Calculated properties

Crystal & Space group & Theory & Remark & Result \\
\hline
stishovite (SiO2) & P42/mnm & PBEsol & - & cell volume (Z = 2) 47.73 Å³ \\
BeZnHg3Te5 & P1 & r2SCAN & - & cell volume 309.9 Å³; number of formula units Z 1 \\
Hg2Mo3Te3 & Cmcm & r2SCAN+rVV10 & - & cell volume (32 atoms) 828.2 Å³ \\
rocksalt yttrium monotelluride & - & r2SCAN & - & cell volume 234.4 Å³; number of formula units Z 4; volume per atom 29.30 Å³ \\
Ni5Ta3O12 & Cc & r2SCAN+U & - & cell volume (Z = 4) 858.4 Å³; volume per atom 10.73 Å³ \\
HfAgGa & P-6m2 & PBEsol & - & cell volume (Z = 1) 52.15 Å³ \\
hexagonal In$_2$NiZr$_6$ & P$\bar{6}$2m, No. 189 & HSE06 & - & cell volume (Z = 1) 194.0 Å³; volume per atom 21.56 Å³ \\
monoclinic BeZn$_2$Te$_3$ & Cc, No. 9 & HSE06 & - & cell volume 637.9 Å³; number of formula units Z 4 \\
TiAuAg & I4mm & LDA & - & cell volume (6 atoms) 95.76 Å³; volume per atom 15.96 Å³ \\
orthorhombic Nb$_3$CAs & Cmcm, No. 63 & PBEsol & - & cell volume 289.4 Å³; number of formula units Z 4; volume per atom 14.47 Å³ \\
NaCl-type potassium iodide & - & PBEsol & - & cell volume (Z = 4) 345.2 Å³ \\
hexagonal NiFe$_5$ & P$\bar{6}$m2, No. 187 & PBE & doubtful & cell volume 62.93 Å³; number of atoms in the cell 6; volume per atom 10.49 Å³ \\
orthorhombic LiGe$_2$P$_3$ & Cmc2$_1$, No. 36 & HSE06 & - & cell volume 490.1 Å³; number of formula units Z 4 \\
MgZrSb2 & P-3m1 & PET-OMat-S (machine-learned potential) & - & cell volume 103.4 Å³; number of atoms in the cell 4; volume per atom 25.85 Å³ \\
Sn4TeSSe6 & Cm & PBE+D3(BJ) & - & cell volume (24 atoms) 620.1 Å³; volume per atom 25.84 Å³ \\
RaSrHf2O6 & P42/mcm & r2SCAN & - & cell volume 289.4 Å³; number of formula units Z 2 \\
cubic zirconium silicate & F$\bar{4}$3m, No. 216 & PBEsol & - & cell volume (Z = 4) 560.7 Å³; volume per atom 23.36 Å³ \\
cubic SnGe & F$\bar{4}$3m, No. 216 & PBE & - & cell volume 240.2 Å³; number of formula units Z 4; volume per atom 30.03 Å³ \\
orthorhombic SnSiO$_4$ & Pmma, No. 51 & PBE & - & cell volume 271.5 Å³; number of formula units Z 2 \\
orthorhombic As$_3$NbO$_7$ & C222$_1$, No. 20 & MACE-MPA-0 (machine-learned potential) & doubtful: it relaxed to a cell whose proportions differ from the given one's by over 8% & cell volume 642.1 Å³; number of atoms in the cell 44 \\
rhombohedral CrMgPCl & R3m, No. 160 & LDA & - & cell volume (hexagonal axes, Z = 3) 218.2 Å³; volume per atom 18.18 Å³ \\
monoclinic VBaAs$_2$O$_8$ & C2/m, No. 12 & PBEsol & - & cell volume 345.4 Å³; number of formula units Z 2 \\
hexagonal Al$_2$GaC & P6$_3$/mmc, No. 194 & r2SCAN & - & cell volume 106.7 Å³; number of formula units Z 2 \\
rhombohedral RhAlH$_6$ & R$\bar{3}$m, No. 166 & PBEsol & - & cell volume (hexagonal axes, 24 atoms) 157.2 Å³ \\